First-principles data

Task: estimate the r²SCAN result for GdFe4B (space group P6/mmm).
Answer: vibrational entropy (50 K) 9.6 J/(mol K), vibrational entropy (100 K) 41.4 J/(mol K), vibrational entropy (200 K) 106.8 J/(mol K), vibrational entropy (298 K) 156.6 J/(mol K), vibrational entropy (600 K) 253.8 J/(mol K) and vibrational entropy (1000 K) 328.2 J/(mol K)

Q: What does r2SCAN+rVV10 give for Ca2MgAs2 (space group Cmc21)?
A: The vibrational entropy (50 K) is 14.5 J/(mol K), the vibrational entropy (100 K) is 52.0 J/(mol K), the vibrational entropy (200 K) is 117.0 J/(mol K), the vibrational entropy (298 K) is 162.5 J/(mol K), the vibrational entropy (600 K) is 246.5 J/(mol K) and the vibrational entropy (1000 K) is 309.5 J/(mol K).

Task: estimate the r²SCAN result for Ba2CaO3 (space group P-3m1).
Answer: vibrational entropy (50 K) 20.4 J/(mol K), vibrational entropy (100 K) 63.6 J/(mol K), vibrational entropy (200 K) 138.0 J/(mol K), vibrational entropy (298 K) 190.8 J/(mol K), vibrational entropy (600 K) 290.4 J/(mol K) and vibrational entropy (1000 K) 366.0 J/(mol K)

Q: What does r2SCAN+U give for Ba3Mn2ZrO9 (space group P63/mmc)?
A: The vibrational entropy (50 K) is 22 J/(mol K), the vibrational entropy (100 K) is 84 J/(mol K), the vibrational entropy (200 K) is 212 J/(mol K), the vibrational entropy (298 K) is 320 J/(mol K), the vibrational entropy (600 K) is 549 J/(mol K) and the vibrational entropy (1000 K) is 734 J/(mol K).